* rock-salt magnesium monosulfide (No. 225): DFT (r2SCAN) unit-cell volume 140.0 Å³, number of formula units Z 4
* LiN3 (R-3m): DFT (r2SCAN) unit cell volume (hexagonal axes) 129.5 Å³, number of atoms in the cell 12
* cadmium pyrovanadate (No. 12): DFT (PBEsol) volume of the unit cell 308.3 Å³, number of formula units Z 2
* Al<sub>3</sub>Co<sub>2</sub>Mn (No. 123): DFT (r2SCAN) (remark: doubtful) unit-cell volume (6 atoms) 72.25 Å³
* AlPSi (No. 160): DFT (r2SCAN) conventional cell volume (hexagonal axes) 368.5 Å³, number of atoms in the cell 18
* AgAl<sub>3</sub>Ca<sub>3</sub>Mg<sub>2</sub>Tl<sub>6</sub> (No. 22): DFT (r2SCAN) volume of the conventional unit cell (Z = 4) 1513 Å³
* LaO<sub>4</sub>SbTh<sub>2</sub> (No. 123): DFT (PBE) cell volume V (8 atoms) 152.7 Å³
* AsGaSe<sub>4</sub> (No. 112): PET-OMat-S+D3(BJ) (machine-learned potential) conventional cell volume (12 atoms) 339.9 Å³, volume per atom 28.32 Å³
* CuNbNi<sub>2</sub>Ti (No. 40): DFT (r2SCAN) volume of the unit cell 546.4 Å³, number of atoms in the cell 40
* AgCa<sub>2</sub>F<sub>6</sub>Li (No. 146): PET-MAD-S 1.6 (machine-learned potential) cell volume (hexagonal axes, 30 atoms) 423.4 Å³
* AsMnNaO<sub>7</sub>P (No. 1): PBE+U unit cell volume 133.9 Å³, number of formula units Z 1
* WC-type VN (P-6m2): PET-OMAD-S (machine-learned potential) conventional cell volume (Z = 1) 16.66 Å³
* In<sub>3</sub>NO<sub>3</sub> (No. 166): DFT (PBEsol) conventional cell volume (hexagonal axes) 575.0 Å³, number of atoms in the cell 42
* CoNi (No. 221): mBEEF volume of the unit cell (2 atoms) 22.15 Å³
* N<sub>3</sub>W<sub>4</sub> (No. 139): DFT (PBEsol) unit cell volume 153.1 Å³, number of formula units Z 2
* demicheleite-(I) (bismuth thioiodide): rev-vdW-DF2 cell volume 370.4 Å³, number of formula units Z 4
* CoCuLu<sub>2</sub>O<sub>6</sub> (No. 14): DFT (r2SCAN) volume of the unit cell (20 atoms) 204.8 Å³
* Ru3Rh2Ag (P3m1): r2SCAN+rVV10 unit-cell volume (6 atoms) 84.02 Å³
* GeIn<sub>8</sub>O<sub>4</sub>Si<sub>3</sub> (No. 5): DFT (r2SCAN) conventional cell volume 684.8 Å³, number of formula units Z 2, volume per atom 21.40 Å³
* Nb<sub>3</sub>Zr<sub>5</sub> (No. 123): DFT (PBEsol) unit-cell volume 161.1 Å³, number of atoms in the cell 8
* CaPb3S2Se2 (R-3m): DFT (PBEsol) unit-cell volume (hexagonal axes, 24 atoms) 632.2 Å³
* Cl<sub>2</sub>NbS<sub>2</sub> (No. 12): optB86b-vdW volume of the conventional unit cell (20 atoms) 431.6 Å³
* CaO<sub>6</sub>SrV<sub>2</sub> (No. 31): DFT (r2SCAN) cell volume V (20 atoms) 220.6 Å³, volume per atom 11.03 Å³
* Pb3SiGe2Cl18 (R32): PBE+D3(BJ) unit-cell volume (hexagonal axes, Z = 3) 2167 Å³
* lanthanum orthotantalate (No. 61): MACE-MPA-0 (machine-learned potential) unit-cell volume 682.9 Å³, number of formula units Z 8, volume per atom 14.23 Å³
* CsTe<sub>4</sub>TlY<sub>2</sub> (No. 10): r2SCAN+rVV10 conventional cell volume (Z = 1) 293.4 Å³, volume per atom 36.68 Å³
* YNi2Si2 (I4/mmm): LAK unit cell volume 151.7 Å³, number of atoms in the cell 10
* AsNbO<sub>4</sub> (No. 2): SevenNet-0+D3(BJ) (machine-learned potential) unit cell volume (Z = 2) 163.4 Å³
* Ni<sub>3</sub>O<sub>2</sub> (No. 63): DFT (r2SCAN) unit cell volume 209.1 Å³, number of formula units Z 4
* MgCu2-type Al<sub>2</sub>Pu: DFT (PBEsol) (remark: not the ground state) unit cell volume (Z = 8) 460.3 Å³
* As<sub>6</sub>Mn<sub>6</sub>Na<sub>5</sub> (No. 35): DFT (PBE) cell volume 702.4 Å³, number of formula units Z 2
* niobium(II) oxide (No. 221): DFT (PBEsol) unit cell volume 73.60 Å³, number of formula units Z 3